{"compound": "Cs₂Li₂SiO₄", "space_group": "P1̄, triclinic", "method": "r²SCAN", "minimum Si–O interatomic distance [Å]": 1.62, "minimum Li–O interatomic distance [Å]": 1.88, "minimum Cs–O interatomic distance [Å]": 2.88, "minimum Cs–Li interatomic distance [Å]": 3.01}
{"compound": "Ba₃Ni₄Ga₂", "space_group": "C2/m, monoclinic", "method": "r²SCAN", "Ni–Ni nearest-neighbor distance [Å]": 2.41, "minimum Ni–Ga interatomic distance [Å]": 2.42, "minimum Ba–Ni interatomic distance [Å]": 3.09}
{"compound": "Ba₂Pd₆Bi", "space_group": "C2/m, monoclinic", "method": "r²SCAN", "Pd–Pd nearest-neighbor distance [Å]": 2.70, "minimum Pd–Bi interatomic distance [Å]": 2.76, "minimum Ba–Pd interatomic distance [Å]": 3.11}
{"compound": "NiPd₃Au₄", "space_group": "I4/mmm, tetragonal", "method": "r²SCAN", "minimum Ni–Au interatomic distance [Å]": 2.77, "minimum Pd–Au interatomic distance [Å]": 2.77}
{"compound": "YCu₅S₄", "space_group": "Immm, orthorhombic", "method": "r²SCAN", "minimum Cu–S interatomic distance [Å]": 2.32, "minimum Y–S interatomic distance [Å]": 2.71}
{"compound": "Y₂Ni₄Ga₃Si", "space_group": "P4̄m2, tetragonal", "method": "r²SCAN", "minimum Ni–Ga interatomic distance [Å]": 2.35, "minimum Ni–Si interatomic distance [Å]": 2.35, "minimum Y–Ni interatomic distance [Å]": 3.08}
{"compound": "Rb₃Na₃MnBr₈", "space_group": "R3̄m, rhombohedral", "method": "r2SCAN+U+rVV10", "minimum Mn–Br interatomic distance [Å]": 2.74, "minimum Na–Br interatomic distance [Å]": 2.96, "minimum Rb–Br interatomic distance [Å]": 3.35}
{"compound": "TaNb3Mo", "space_group": "P-1", "method": "r²SCAN", "minimum Ta–Mo interatomic distance [Å]": 2.77, "minimum Nb–Mo interatomic distance [Å]": 2.78}
{"compound": "La₂MgSnN", "space_group": "P4/mmm, tetragonal", "method": "r²SCAN", "minimum Mg–N interatomic distance [Å]": 2.24, "minimum La–N interatomic distance [Å]": 2.58, "minimum La–Sn interatomic distance [Å]": 3.42}
{"compound": "LaY2ScAs4", "space_group": "P2/m", "method": "r2SCAN+rVV10", "minimum Sc–As interatomic distance [Å]": 2.86, "minimum Y–As interatomic distance [Å]": 2.86, "minimum La–As interatomic distance [Å]": 2.96}
{"compound": "Cs₂Rb₃OsO₆", "space_group": "C2/m, monoclinic", "method": "r²SCAN", "minimum Os–O interatomic distance [Å]": 1.90, "minimum Rb–O interatomic distance [Å]": 2.70, "minimum Cs–O interatomic distance [Å]": 2.94}
{"compound": "La₁₂Co₆Au", "space_group": "Im3̄, cubic", "method": "r²SCAN", "Co–Co nearest-neighbor distance [Å]": 2.28, "minimum La–Co interatomic distance [Å]": 2.77, "minimum La–Au interatomic distance [Å]": 3.66}
{"compound": "Cu₃P₂Se₈", "space_group": "P3̄m1, trigonal", "method": "r2SCAN+rVV10", "minimum P–Se interatomic distance [Å]": 2.13, "minimum Cu–Se interatomic distance [Å]": 2.49}
{"compound": "HfNb₂Te₂", "space_group": "I4/mmm, tetragonal", "method": "r2SCAN+rVV10", "minimum Nb–Te interatomic distance [Å]": 2.86, "minimum Hf–Nb interatomic distance [Å]": 2.99}
{"compound": "Y3ScCu4", "space_group": "P4/mmm", "method": "r²SCAN", "minimum Sc–Cu interatomic distance [Å]": 2.80, "minimum Y–Cu interatomic distance [Å]": 2.97}
{"compound": "CoPd3", "space_group": "R-3m", "method": "r²SCAN", "minimum Co–Pd interatomic distance [Å]": 2.59, "Pd–Pd nearest-neighbor distance [Å]": 2.72}
{"compound": "Sc₂ZrRu₃", "space_group": "P3̄m1, trigonal", "method": "r²SCAN", "minimum Zr–Ru interatomic distance [Å]": 2.73, "minimum Sc–Ru interatomic distance [Å]": 2.75}
{"compound": "CsNiUSe₃", "space_group": "Cmcm, orthorhombic", "method": "r2SCAN+rVV10", "minimum Ni–Se interatomic distance [Å]": 2.40, "minimum U–Se interatomic distance [Å]": 2.79, "minimum Cs–Se interatomic distance [Å]": 3.58}
{"compound": "LaWN3", "space_group": "Amm2", "method": "r²SCAN", "minimum W–N interatomic distance [Å]": 1.80, "minimum La–N interatomic distance [Å]": 2.47}
{"compound": "CaY5", "space_group": "P-62m", "method": "r²SCAN", "Y–Y nearest-neighbor distance [Å]": 3.63, "minimum Ca–Y interatomic distance [Å]": 3.64}
{"compound": "Rb₂CaP₄O₁₂", "space_group": "I4̄, tetragonal", "method": "r²SCAN", "minimum P–O interatomic distance [Å]": 1.48, "minimum Ca–O interatomic distance [Å]": 2.42, "minimum Rb–O interatomic distance [Å]": 2.82}
{"compound": "Na₃Y₂BiSe₆", "space_group": "C2/m, monoclinic", "method": "r2SCAN+rVV10", "minimum Y–Se interatomic distance [Å]": 2.87, "minimum Bi–Se interatomic distance [Å]": 2.93, "minimum Na–Se interatomic distance [Å]": 2.97}
{"compound": "C₁₂H₁₀CdCl₂N₆S₂", "space_group": "P2/c, monoclinic", "method": "r2SCAN+rVV10", "minimum H–Cl interatomic distance [Å]": 2.13, "minimum Cd–N interatomic distance [Å]": 2.20}
{"compound": "BaIn2O4", "space_group": "Pnma", "method": "r²SCAN", "minimum In–O interatomic distance [Å]": 2.16, "minimum Ba–O interatomic distance [Å]": 2.66}